Computed values

At the r2SCAN with spin–orbit coupling level, CsCr(SeO4)2 (P-3) shows a magnetic anisotropy energy (MAE) of 0.027 meV per magnetic atom. At the r2SCAN with spin–orbit coupling level, Ti2Fe2Zn (Immm) shows a magnetic anisotropy energy (MAE) of 0.015 meV per magnetic atom, a magnetic hardness parameter of 1.21, a theoretical (BH)_max of 12 kJ/m³ and a spin-only magnetisation of 0.24 T.